DFT results

Within GGA-PBEsol, BeTe in F-43m is found to have a unit-cell volume of 176.3 Å³ and a number of atoms in the cell of 8.
Within AM05, PtCaSi₂ in P6₃/mmc is found to have a volume of the unit cell (Z = 2) of 142.1 Å³ and a volume per atom of 17.77 Å³.
GeSi9 in R3m was studied in HSE, where its unit cell volume (hexagonal axes) equals 610.8 Å³ and its number of formula units Z equals 3.
ReBiO₅ in P1̄ was studied in r2SCAN+rVV10, where its unit-cell volume equals 465.1 Å³ and its number of atoms in the cell equals 28.
ZrP in Fm-3m was studied in r²SCAN, where its cell volume V (Z = 4) equals 148.2 Å³ and its volume per atom equals 18.52 Å³.
Within PBE+D3(BJ), 4H-SnS₂ is found to have a unit cell volume (Z = 2) of 135.5 Å³.
Within r²SCAN, Zn₃HgTe₄ in Amm2 is found to have a unit cell volume of 483.3 Å³ and a number of formula units Z of 2.
Within r²SCAN, MnCrMo₂ in Fm3̄m is found to have a unit-cell volume of 213.1 Å³, a number of atoms in the cell of 16 and a volume per atom of 13.32 Å³.
Within GGA-PBEsol, Zr₂Sb in I4/mmm is found to have a conventional cell volume (12 atoms) of 263.2 Å³.
TaZn₄Li₃Se₈ in P4̄ was studied in r²SCAN, where its unit cell volume equals 380.3 Å³ and its number of atoms in the cell equals 16.
Pb4SO3 in P-43m was studied in r²SCAN, where its volume of the unit cell equals 197.5 Å³ and its number of formula units Z equals 1.
Within r2SCAN+D3(BJ), Ga₃InTeSe₂S in Pm is found to have a unit cell volume of 423.6 Å³ and a number of formula units Z of 2.